When platinum digermanide (No. 14) is calculated with DFT-r2SCAN, the cell volume V is 220.4 Å³ and the number of formula units Z is 4.
When triuranium octoxide (No. 65) is calculated with DFT-r2SCAN, the conventional cell volume (Z = 2) is 336.5 Å³.
We ran BEEF-vdW on CdGa2 (I4/mmm) and found that its unit cell volume is 128.2 Å³, its number of formula units Z is 2 and its volume per atom is 21.37 Å³.
When Ga₃InN₆Sc₂ (No. 6) is calculated with DFT-PBEsol, the cell volume (12 atoms) is 126.4 Å³.
We ran optB88-vdW on Cu₂S₂Se₂SnZn (No. 5) and found that its volume of the unit cell is 359.4 Å³ and its number of atoms in the cell is 16.
When AuS₄ScSn (No. 74) is calculated with DFT-HSE06, the volume of the unit cell (28 atoms) is 613.9 Å³ and the volume per atom is 21.93 Å³.
When Mg3Zn3HfO8 (C2/m) is calculated with DFT-PBEsol, the unit cell volume is 316.9 Å³ and the number of atoms in the cell is 30.
We ran DFT-r2SCAN on Cd₆S₂SeTe₃ (No. 156) and found that its volume of the conventional unit cell (12 atoms) is 368.3 Å³ and its volume per atom is 30.69 Å³.
When Ge₃Ru₄Ti (No. 47) is calculated with MACE-MPA-0 (machine-learned potential), the unit cell volume (Z = 1) is 111.1 Å³.
We ran DFT (LDA) on In₃Ir₂Mg₃Pd (No. 189) and found that its cell volume is 153.0 Å³ and its number of formula units Z is 1.
We ran rVV10 on AtI₇Zn₄ (No. 8) and found that its unit-cell volume is 793.4 Å³ and its number of atoms in the cell is 24.
We ran PET-OMat-S (machine-learned potential) on boron phosphide (No. 187) and found that its unit cell volume is 20.92 Å³ and its number of atoms in the cell is 2.
We ran DFT-r2SCAN on Ba₃Nb₂O₉Sr (No. 164) and found that its unit-cell volume (15 atoms) is 238.9 Å³.
We ran OFR2 on Ga₂NiZr₆ (No. 189) and found that its unit cell volume (Z = 1) is 175.5 Å³.
We ran WC on Au₂CuSn (No. 225) and found that its cell volume (16 atoms) is 277.4 Å³.
We ran vdW-DF2 on titanium dibromide (No. 164) and found that its volume of the conventional unit cell (3 atoms) is 86.43 Å³.